Calculated properties

r2SCAN run on Y₃RuGe₃ (space group C2/m) finished: interband ε2 (0.5 eV) = 45, interband ε2 (0.75 eV) = 31, interband ε2 (1 eV) = 29, interband ε2 (1.25 eV) = 19, interband ε2 (1.5 eV) = 15, interband ε2 (2 eV) = 13
r²SCAN+rVV10 run on La₃BiTe₂ (space group P3̄m1) finished: mean Bader basin volume (La) = 25.0 Å³, mean Bader basin volume (Bi) = 45.9 Å³, mean Bader basin volume (Te) = 43.4 Å³
r2SCAN run on Rb₂Ag₂TiSe₄ (space group C222) finished: mean electronic relative permittivity = 4.935, long-wavelength refractive index (mean over directions) = 2.222
r²SCAN with spin–orbit coupling run on Ca4Sb3 (space group Pbam) finished: valence spin splitting = 0.00 meV, valence spin splitting coefficient α = 0.00 eV Å, conduction spin splitting = 0.00 meV, conduction spin splitting coefficient α = 0.00 eV Å
r2SCAN run on CsCl-type FeCo finished: strongest Raman line efficiency = 0 ×10⁻⁹ per cm per sr, total Raman efficiency = 0 ×10⁻⁹ per cm per sr
r2SCAN run on SrMg₂F₆ (space group P3̄1m) finished: shear modulus = 33.5 GPa, Young's modulus = 87.3 GPa, Poisson ratio = 0.30, density = 3.39 g/cm³, hydrostatic bulk modulus = 72.7 GPa, universal anisotropy index = 1.0
r2SCAN run on NaBa3Eu3Si6O20 (space group Ama2) finished: bulk modulus = 91 GPa
mBEEF run on CsRbThPbS₄ (space group P2/m) finished: volume = 31.6 Å³ per atom